{"compound": "TiPtAg", "space_group": "P4/nmm", "method": "r²SCAN", "lowest q = 0 optical phonon frequency ν_opt (minus sign if imaginary) [cm⁻¹]": 73.44}
{"compound": "Bi3AuO6", "space_group": "P2/m", "method": "r²SCAN", "mean Bader charge on bismuth atoms [e]": 1.95, "mean Bader charge on gold atoms [e]": 1.10, "mean Bader charge on oxygen atoms [e]": -1.16}